DFT results

1. HfS2 in Pca21: HISS+SOC theoretical smallest direct gap 2.736 eV
2. Ag2O3 in Fdd2, uniaxial strain ε = +3% along [001]: HSE06 theoretical smallest direct gap 2.175 eV, energy relative to the unstrained cell 1.334 meV/atom, uniaxial stress, positive in tension 1.119 GPa
3. AlAsO4 in C2221, (001) in-plane biaxial strain of -3%, no out-of-plane cell relaxation: HSE06 theoretical smallest direct gap 6.244 eV, hole mass (harmonic mean over directions) 2.680 m_e
4. BNbO4 in I-4: HSEsol theoretical smallest direct gap 6.508 eV, shear modulus (Hill average) 38.46 GPa, Young's modulus (Hill average) 106.0 GPa, elastic constant C11 203.0 GPa, elastic constant C12 103.7 GPa, elastic constant C13 127.2 GPa
5. La2NbAsO8 in I-4m2, +2% biaxial strain in the (100) plane, other dimensions held: BEEF-vdW theoretical smallest direct gap 3.970 eV
6. RbBaCl3 in P4/mbm: PBE0 theoretical smallest direct gap 6.574 eV
7. SiS2 in P-3m1, in the unit cell of SiSe2: r2SCAN+D3(BJ) theoretical smallest direct gap 2.175 eV
8. InGa2AlO6 in R-3: SCAN theoretical smallest direct gap 3.551 eV
9. rocksaline MgMoN2, uniaxial strain ε = -0.5% along [11-20]: PBEsol0 theoretical smallest direct gap 3.153 eV
10. Mg2AsP7 in P1, -1% biaxial strain parallel to (001): HSE06 theoretical smallest direct gap 1.194 eV, energy relative to the unstrained cell 1.508 meV/atom, mean in-plane stress, positive in tension -1.216 GPa
11. AlB4As5 in R3m: HSE03 theoretical smallest direct gap 1.475 eV
12. Na2HgO2 in I4/mmm: rVV10 theoretical smallest direct gap 1.758 eV